{"compound": "tetragonal CsRbGa3", "space_group": "I4/mmm", "method": "r2SCAN", "CBM effective mass [m_0]": 0.16}
{"compound": "Rb3Dy3TeS8", "space_group": "R-3m", "method": "r²SCAN+rVV10", "CBM effective mass [m_0]": 0.52}
{"compound": "tetragonal Ca2PtSe", "space_group": "P4/mmm", "method": "WC+SOC", "CBM effective mass [m_0]": 0.11}
{"compound": "orthorhombic CaNbO2N", "space_group": "Pmc2_1", "method": "r2SCAN", "CBM effective mass [m_0]": 1.60}
{"compound": "tetragonal Rb2TlNbS4", "space_group": "I-4", "method": "r²SCAN+rVV10", "CBM effective mass [m_0]": 1.40}
{"compound": "trigonal NiCm6Si2S14", "space_group": "P3", "method": "r2SCAN", "CBM effective mass [m_0]": 15.00}
{"compound": "triclinic LuIn3O4F4", "space_group": "P1", "method": "r2SCAN", "CBM effective mass [m_0]": 0.33}
{"compound": "monoclinic KLiCdO2", "space_group": "C2/m", "method": "r2SCAN", "CBM effective mass [m_0]": 0.43}
{"compound": "orthorhombic ScVNi2Sn2", "space_group": "Pmn2_1", "method": "r2SCAN", "CBM effective mass [m_0]": 1.40}
{"compound": "ZrSi5C6", "space_group": "R3", "method": "GFN1-xTB (tight binding)", "CBM effective mass [m_0]": 4.02}
{"compound": "Al2TaNbO8", "space_group": "P2", "method": "PBEsol", "CBM effective mass [m_0]": 1.60}
{"compound": "triclinic Y4Cu6MnS10", "space_group": "P-1", "method": "r2SCAN", "CBM effective mass [m_0]": 1.10}
{"compound": "orthorhombic Ba3B2N4", "space_group": "Immm", "method": "r2SCAN", "CBM effective mass [m_0]": 1.10}
{"compound": "LaPd2F11", "space_group": "I4/mcm", "method": "r2SCAN", "CBM effective mass [m_0]": 2.10}
{"compound": "triclinic AlGaP2Te4Se4", "space_group": "P1", "system": "ε_[100] = -0.5%, uniaxial", "method": "TASK", "CBM effective mass [m_0]": 0.69}
{"compound": "trigonal MgCdS2", "space_group": "P3m1", "system": "at the lattice parameters of MgZnS2", "method": "HSE06", "CBM effective mass [m_0]": 0.23}
{"compound": "Tl2HfCl4F2", "space_group": "C2/m", "method": "r²SCAN+rVV10", "CBM effective mass [m_0]": 1.50}
{"compound": "C4Cl6", "space_group": "C2/m", "method": "LDA", "CBM effective mass [m_0]": 1.71}
{"compound": "tetragonal CsYSe4", "space_group": "P4/nbm", "method": "r²SCAN+rVV10", "CBM effective mass [m_0]": 0.51}
{"compound": "trigonal BiMgPaO6", "space_group": "P312", "method": "r2SCAN", "CBM effective mass [m_0]": 2.10}
{"compound": "monoclinic Li2MgSnSe2Te2", "space_group": "C2", "method": "HSE06", "CBM effective mass [m_0]": 0.24}
{"compound": "K4La3US8", "space_group": "R-3m", "method": "r²SCAN+rVV10", "CBM effective mass [m_0]": 0.71}
{"compound": "Ba2RhTaO6", "space_group": "Fm-3m", "method": "PBEsol", "remark": "doubtful", "CBM effective mass [m_0]": 0.44}
{"compound": "trigonal AcCrPuO6", "space_group": "P-31c", "method": "r2SCAN", "CBM effective mass [m_0]": 46.00}
{"compound": "monoclinic LaAmCl4", "space_group": "C2/c", "method": "r²SCAN+rVV10", "CBM effective mass [m_0]": 1.20}
{"compound": "monoclinic BaPt2P3", "space_group": "P2_1/c", "method": "r2SCAN", "CBM effective mass [m_0]": 0.69}
{"compound": "tetragonal CaZnSi2N4", "space_group": "I-4", "method": "r2SCAN", "CBM effective mass [m_0]": 0.35}
{"compound": "rhombohedral Ba2MgTe3O12", "space_group": "R-3m", "method": "r2SCAN", "CBM effective mass [m_0]": 0.41}
{"compound": "trigonal In2Al4P5As", "space_group": "P3m1", "method": "PBEsol", "CBM effective mass [m_0]": 0.33}
{"compound": "monoclinic In2BAl5N8", "space_group": "Cm", "method": "PBEsol", "CBM effective mass [m_0]": 0.26}
{"compound": "(NH4)2PtBr6", "space_group": "Fm-3m", "method": "r²SCAN+rVV10", "CBM effective mass [m_0]": 0.45}
{"compound": "triclinic Ru4O3F9", "space_group": "P1", "method": "r2SCAN", "CBM effective mass [m_0]": 7.40}